1. CaPb$_3$Te$_4$ (Cmmm): G0W0@HSE06 with spin-orbit coupling signed inversion gap at the G0W0 level (negative when bands are inverted) 0.51 eV, class margin from G₀W₀ quasiparticle energies 0.51 eV
2. HgAs2 (I4122), start: HSE06: G0W0@HSE06 with spin-orbit coupling signed inversion gap at the G0W0 level (negative when bands are inverted) 0.19 eV